Computed values

[HSE06, on the structure from r2SCAN+rVV10, of the electrons alone, at long wavelengths] rock-salt PbSe (Fm-3m): HSE06 birefringence = 0.000, n (HSE06) = 4.075; vs experiment: refractive index 4.8 (rock salt, 300 K)
[HSE06, on the structure from r2SCAN, of the electrons alone, at long wavelengths] Hf3SnO8 (P2): HSE06 birefringence = 0.062, n (HSE06) = 2.020